{"formula": "PtS2", "sg": "Fd-3m", "case": "at 300 K", "xc": "r2SCAN meta-GGA", "50% thermal conductivity accumulation frequency [cm^-1]": 50, "90% thermal conductivity accumulation frequency [cm^-1]": 112}
{"formula": "YNiTiS5 (yttrium nickel titanium sulfide)", "sg": "P3, #143", "xc": "r²SCAN+rVV10", "V/N [Å³/atom]": 19.9}
{"formula": "Sr2FeAuP2 (strontium iron gold phosphide)", "sg": "P-6m2, #187", "xc": "HSE06 hybrid DFT", "remark": "not the ground state; doubtful: the run may have ended in a false, metastable or unconverged electronic or spin state", "DOS near E_F (about ±0.2 eV) [states/eV per atom]": 0.271, "degree of spin polarisation around E_F [%]": -0.81}
{"formula": "ZrTi3Pt4Si4 (zirconium titanium platinum silicide)", "sg": "Pm, #6", "xc": "r²SCAN+SOC", "DOS near E_F (about ±0.4 eV) [states/eV per atom]": 0.368}
{"formula": "Mg2SeS", "sg": "P-4m2, #115", "case": "temperature: 300, mass of: Mg, mass: 45.0", "xc": "Boltzmann equation in PET-MAD, on a structure that the potential relaxed and DFT didn't, with Mg's mass set to 45", "MLIP-BTE ⟨κ_l⟩ at 300 K with one element assigned a different mass [W/mK]": 17.38, "largest principal value of the MLIP-BTE lattice thermal conductivity tensor at 300 K after mass substitution on one element [W/mK]": 18.46, "Boltzmann-transport lattice thermal conductivity κ_l along the poorest-conducting direction at 300 K from a machine-learned force field after mass substitution on one element [W/mK]": 15.21, "lattice thermal conductivity anisotropy ratio κ_max/κ_min at 300 K (BTE, machine-learned potential, one element's mass changed)": 1.21, "average isotopically pure lattice thermal conductivity at 300 K (BTE, machine-learning potential, atomic mass of one element changed) [W/mK]": 18.55, "mean relative phonon linewidth at 300 K (BTE, machine-learning potential, one element's mass changed) [%]": 0.76}
{"formula": "RbBiCrCl6 (rubidium bismuth chromium chloride)", "sg": "C2, #5", "xc": "r²SCAN+U+rVV10", "mean Bader basin volume V_Bader of Rb [Å^3]": 29.0, "mean Bader basin volume V_Bader of Bi [Å^3]": 20.6, "mean Bader basin volume V_Bader of Cr [Å^3]": 11.8, "mean Bader basin volume V_Bader of Cl [Å^3]": 34.3}
{"formula": "Cs2CeThSe4", "sg": "P2/m", "xc": "r²SCAN+rVV10", "average net Bader charge per Cs atom [e]": 0.74, "average net Bader charge per Ce atom [e]": 1.72, "average net Bader charge per Th atom [e]": 2.12, "average net Bader charge per Se atom [e]": -1.33}
{"formula": "Th2CoNiSi4 (thorium cobalt nickel silicide)", "sg": "Amm2, #38", "xc": "r2SCAN meta-GGA", "L* (CIELAB colour)": 77, "colour parameter a*": 0.00, "b* value": 3, "colour coordinate C* (CIELAB)": 3}
{"formula": "HgCd3Te4 (mercury cadmium telluride)", "sg": "P-43m, #215", "xc": "r²SCAN+rVV10", "K_0 [GPa]": 43}
{"formula": "La2BiInO7", "sg": "Imma", "xc": "r2SCAN meta-GGA", "average second-order on-site IFC of La atoms [N/m]": 178, "average second-order on-site IFC of Bi atoms [N/m]": 461, "average second-order on-site IFC of In atoms [N/m]": 238, "average second-order on-site IFC of O atoms [N/m]": 155}
{"formula": "ScInSe3", "sg": "Cmc21", "xc": "r²SCAN + spin-orbit coupling", "remark": "The undoped crystal's own electrons and holes change the coefficient by 10 μV/K or more up to 10¹⁹ per cm³ at 900 K, and the second set's often at heavier doping and lower temperature too. Those values hang on the gap, and on giving electrons and holes the same relaxation time. r2SCAN usually makes a gap too narrow. HSE06 gives these bands a gap of 1.29 eV", "S_a (undoped, 600 K) [uV/K]": -461, "S_a (undoped, 900 K) [uV/K]": -306, "undoped thermopower at 600 K with ∇T along b [uV/K]": 860, "undoped thermopower at 900 K with ∇T along b [uV/K]": 620, "undoped c-axis Seebeck coefficient at 600 K [uV/K]": -659, "undoped c-axis Seebeck coefficient at 900 K [uV/K]": -469}
{"formula": "intermetallic NaAg8Al4", "sg": "I4/mmm, #139", "xc": "r2SCAN meta-GGA", "V/N [Å³/atom]": 17.6}
{"formula": "CsKLaBiS4", "sg": "P2/m, #10", "case": "at the lattice parameters of CsKLaBiSe4", "xc": "mBEEF", "remark": "doubtful", "harmonic mean of the directional hole effective masses [m_0]": 1.054}
{"formula": "Pd2Si (palladium silicide)", "sg": "P-62m, #189", "lab value": "formation enthalpy -240 kJ/mol (298 K)", "xc": "r2SCAN meta-GGA", "E_f [eV/atom]": -0.69}
{"formula": "tI32-BaGe3", "xc": "r2SCAN meta-GGA", "elastic constant C11 [GPa]": 93.1, "elastic constant C12 [GPa]": 14.3, "elastic constant C13 [GPa]": 24.9, "elastic constant C33 [GPa]": 111, "elastic constant C44 [GPa]": 32.3, "elastic constant C66 [GPa]": 37.6}
{"formula": "Na2Lu2B2TeO10", "sg": "P2_1/c, #14", "xc": "r2SCAN meta-GGA", "bulk modulus of elasticity [GPa]": 114}